Calculated properties

Cd<sub>5</sub>Pb<sub>3</sub>S<sub>7</sub>Te (Cm, #8) was studied in MACE-MPA-0 (machine-learned potential), where its cell volume V (32 atoms) equals 960.2 Å³ and its volume per atom equals 30.01 Å³.

Ba3PbCl4F4 (P4mm) was studied in DFT (r2SCAN), where its cell volume V equals 271.7 Å³ and its number of atoms in the cell equals 12.

Within r2SCAN+U, Sr<sub>3</sub>Fe<sub>2</sub>O<sub>5</sub>F<sub>2</sub> (I4/mmm, #139) is found to have a cell volume V of 324.0 Å³ and a number of formula units Z of 2.

rock-salt hafnium nitride was studied in DFT (PBE), where its cell volume V (Z = 4) equals 93.78 Å³ and its volume per atom equals 11.72 Å³.

Within DFT (PBEsol), TiMn<sub>2</sub> Laves phase is found to have a cell volume V of 145.9 Å³ and a number of atoms in the cell of 12.

Within SevenNet-l3i5 (machine-learned potential), SrScPt<sub>2</sub>Ga<sub>2</sub> (P-3m1, #164) is found to have a cell volume V (Z = 1) of 127.1 Å³.

NH<sub>4</sub>WCl<sub>4</sub> (C2, #5) was studied in r2SCAN+rVV10, where its cell volume V (Z = 4) equals 622.4 Å³ and its volume per atom equals 15.56 Å³.

Ag4Hf2S4TeSe (Cm) was studied in DFT (PBEsol), where its cell volume V equals 550.4 Å³ and its number of atoms in the cell equals 24.

Ta<sub>4</sub>Co<sub>3</sub>Ir<sub>3</sub>Al<sub>6</sub> (Fmm2, #42) was studied in DFT (PBEsol), where its cell volume V equals 909.5 Å³ and its number of formula units Z equals 4.

Pt<sub>6</sub>MgAl (Fm-3m, #225) was studied in HISS+SOC, where its cell volume V (32 atoms) equals 467.9 Å³.

Within PET-OMAD-S (machine-learned potential), GaY<sub>3</sub>N<sub>4</sub> (P-43m, #215) is found to have a cell volume V (Z = 1) of 129.0 Å³ and a volume per atom of 16.12 Å³.

Within MACE-MPA-0 (machine-learned potential), AlGa3P2As2 (I4/mmm) is found to have a cell volume V of 283.6 Å³ and a number of atoms in the cell of 16.

ordered Sn<sub>0.6</sub>Ge<sub>0.4</sub> (R3m, #160) was studied in PET-OMAD-S (machine-learned potential), where its cell volume V (hexagonal axes) equals 893.0 Å³, its number of atoms in the cell equals 30 and its volume per atom equals 29.77 Å³.

CdAg<sub>6</sub>Cl<sub>8</sub> (Fm-3m, #225) was studied in GFN1-xTB (tight binding), where its cell volume V equals 1348 Å³, its number of formula units Z equals 4 and its volume per atom equals 22.46 Å³.

Lu<sub>2</sub>OSe<sub>2</sub> (Pnma, #62) was studied in r2SCAN+rVV10, where its cell volume V equals 408.6 Å³ and its number of formula units Z equals 4.

ZnTe (zinc telluride) (P6<sub>4</sub>22, #181) was studied in bond-order (force field) (remark: doubtful: it relaxed to a cell whose proportions differ from the given one's by over 8%), where its cell volume V (Z = 3) equals 147.8 Å³ and its volume per atom equals 24.64 Å³.

AlB2-type NbB2 (P6/mmm) was studied in DFT (r2SCAN), where its cell volume V equals 28.03 Å³, its number of formula units Z equals 1 and its volume per atom equals 9.345 Å³.

Within r2SCAN+rVV10, BaAg<sub>2</sub>S<sub>2</sub> (P-3m1, #164) is found to have a cell volume V (5 atoms) of 118.2 Å³ and a volume per atom of 23.64 Å³.

rhombohedral RbLi2FeF6 (R-3, #148) was studied in r2SCAN+U, where its cell volume V (hexagonal axes) equals 405.3 Å³ and its number of atoms in the cell equals 30.

ordered Ga<sub>0.5</sub>In<sub>0.5</sub>N (P4/mmm, #123) was studied in DFT (PBEsol), where its cell volume V (4 atoms) equals 44.78 Å³ and its volume per atom equals 11.19 Å³.

monteponite (cadmium oxide) was studied in DFT-LDA, where its cell volume V (8 atoms) equals 100.5 Å³.

Sr<sub>2</sub>BiNbO<sub>6</sub> (Pmm2, #25) was studied in DFT (PBEsol), where its cell volume V equals 166.5 Å³, its number of formula units Z equals 1 and its volume per atom equals 16.65 Å³.

downeyite (selenium dioxide) was studied in PET-OMat-S+D3(BJ) (machine-learned potential), where its cell volume V equals 361.2 Å³ and its number of atoms in the cell equals 24.

Within mBEEF, BaMgAg (P4/nmm, #129) is found to have a cell volume V of 193.8 Å³ and a number of atoms in the cell of 6.